DFT results

Task: estimate the OFR2 result for Pb$_{4}$MgS$_{4}$Se in No. 166.
Answer: V/N 24.6 Å^3/atom

Task: estimate the MS-PBEl result for HfSn$_{3}$TeS$_{7}$ in No. 6 (remark: doubtful: it includes the strain energy of another functional's geometry).
Answer: E$_{form}$ -0.57 eV atom⁻¹